Simulation summary

optB88-vdW run on K2MoOF5 (I4mm, #107) (remark: another spin order may be lower) finished: magnetic moment = 1.00 μB per formula unit
PBE run on LuHfRh2 (Fm-3m, #225) finished: net moment = 0.00 μB/formula unit
r2SCAN+U run on CoFe4AlO8 (P-1, #2) finished: total magnetic moment per formula unit = 2.00 μB
r2SCAN+rVV10 run on Ta4Ni7Ir7Se2 (Immm, #71) finished: magnetic moment = 0.00 μB per formula unit
r2SCAN+U run on Sr6Ca2MnFe7O24 (Cmm2, #35) finished: magnetic moment = 31.00 μB per formula unit
r2SCAN+rVV10 run on CaLa2GeO6 (R-3, #148) finished: magnetic moment = 0.00 μB per formula unit
PBEsol run on NaCl-type PuAs (remark: other calculations of this phase find no net moment) finished: total magnetic moment = 4.95 μB/formula unit
PBEsol run on Mo2CrWMn2Al2 (P-4m2, #115) (remark: another spin order may be lower) finished: total spin moment = 3.71 μB per formula unit
r2SCAN run on Mo3Ru2B2C2 (R3m, #160) finished: net moment = 0.00 μB/formula unit
PW91 run on Mn6PbGeC2 (P4/mmm, #123) (remark: another spin order may be lower) finished: net magnetic moment = 7.80 μB/formula unit
PBE+D3(BJ) run on MoVS2Se2 (P3m1, #156) (remark: another spin order may be lower) finished: total spin moment = 0.79 μB per formula unit
MS1 run on Mn2FePtNi2 (P4mm) (remark: another spin order may be lower) finished: total spin moment per formula unit = 12.49 μB
r2SCAN run on K2Ni12As7 (P-6) finished: total magnetic moment = 0.00 μB/formula unit
LDA run on Fe3CoPdNi (Amm2) (remark: another spin order may be lower) finished: net moment = 10.29 μB/formula unit
HSE06 run on AgCrTe2 (R3m, #160) (remark: other calculations of this phase find no net moment) finished: magnetic moment = 3.0 μB/formula unit
r2SCAN+U run on ZnCoO3 (P-1, #2) finished: net moment = 0.00 μB per formula unit